- hafnium zirconium iron antimonide Hf3Zr3FeSb2 (P-62m): r²SCAN unit cell volume (9 atoms) 188.0 Å³
- hafnium zirconium oxide HfZrO4 (P2_1/c): LDA unit cell volume 147.5 Å³, number of atoms in the cell 12
- PtSn4-type IrSn4: r²SCAN unit cell volume (20 atoms) 464.7 Å³
- intermetallic RuCoNi (P3m1): PBEsol unit cell volume (Z = 1) 34.60 Å³, volume per atom 11.53 Å³
- Y2BC2H (Pnma): r²SCAN unit cell volume 342.0 Å³, number of atoms in the cell 24
- Ni5GeSn (P4/mmm): r²SCAN unit cell volume (7 atoms) 90.81 Å³, volume per atom 12.97 Å³
- hexagonal Mn3Ge (P63/mmc): B3LYP unit cell volume 131.5 Å³, number of atoms in the cell 8, volume per atom 16.44 Å³
- CdGeNBi (P3m1): PBE unit cell volume (Z = 1) 96.29 Å³
- intermetallic Y2La4Pd3Pt3 (I4/mmm): PET-MAD-S 1.6 (machine-learned potential) unit cell volume (Z = 2) 551.5 Å³
- BeAg2GeSe4 (I-42m): HISS unit cell volume 366.4 Å³, number of atoms in the cell 16
- hafnium boride HfB12 (Fm-3m): RPBE unit cell volume (Z = 4) 403.9 Å³, volume per atom 7.768 Å³
- CdGa2Se4 (P-42m): TM unit cell volume 177.7 Å³, number of atoms in the cell 7
- rhodium manganese silicide Rh2MnSi (P4/mmm): r²SCAN unit cell volume 53.00 Å³, number of formula units Z 1
- intermetallic TiTa4Nb4 (I4/mmm): r2SCAN+rVV10 unit cell volume (Z = 2) 319.7 Å³, volume per atom 17.76 Å³
- cesium platinum selenide CsPt2Se3 (R-3m): LDA unit cell volume (hexagonal axes, Z = 6) 970.5 Å³
- strontium titanium hafnium oxide SrTi2HfO6 (P4/mmm): PBEsol unit cell volume 113.3 Å³, number of atoms in the cell 10
- Ba2Ca2Cd2AsPBi2 (Cm): PBEsol unit cell volume 601.9 Å³, number of formula units Z 2, volume per atom 30.10 Å³
- intermetallic MoCu (Pmma): PBEsol unit cell volume (Z = 2) 53.62 Å³, volume per atom 13.40 Å³
- titanium zinc germanide TiZnGe (P-6m2): MS2 unit cell volume (Z = 1) 44.76 Å³
- ThZn2C2 (P-3m1): HSE06+D3 unit cell volume 68.80 Å³, number of formula units Z 1, volume per atom 13.76 Å³
- cesium gold oxide Cs2AuO2 (I4/mmm): r2SCAN+rVV10 unit cell volume 266.6 Å³, number of formula units Z 2, volume per atom 26.66 Å³
- CaLa2Ni6 (P-3m1): r²SCAN unit cell volume 284.8 Å³, number of formula units Z 2
- tetrataenite (FeNi): LDA unit cell volume 20.67 Å³, number of formula units Z 1, volume per atom 10.34 Å³
- Ga4P3As (Pmm2): sX-LDA unit cell volume 164.5 Å³, number of formula units Z 1, volume per atom 20.56 Å³
- manganese germanide MnGe (P2_13): CHGNet 0.3.0 (machine-learned potential) unit cell volume 107.1 Å³, number of atoms in the cell 8, volume per atom 13.39 Å³
- Ge7C (Pm): MACE-MPA-0 (machine-learned potential) unit cell volume (8 atoms) 161.7 Å³
- intermetallic Sm2Pd2Cd (P4/mbm): r²SCAN unit cell volume (10 atoms) 228.1 Å³, volume per atom 22.81 Å³
- lanthanum cobalt germanide La11Co4Ge6 (C2/m): PBE unit cell volume 1108 Å³, number of atoms in the cell 42, volume per atom 26.37 Å³
- In2AlGaO6 (R3): SevenNet-l3i5 (machine-learned potential) unit cell volume (hexagonal axes, 30 atoms) 337.6 Å³
- lithium fluoride LiF (P6_3/mmc): r²SCAN unit cell volume (4 atoms) 33.20 Å³
- iron gold oxide Fe3Au3O8 (R32): CHGNet 0.3.0 (machine-learned potential) unit cell volume (hexagonal axes, Z = 3) 558.2 Å³, volume per atom 13.29 Å³
- scandium niobium silicide Sc2Nb3Si4 (Cmcm): r²SCAN unit cell volume 593.6 Å³, number of atoms in the cell 36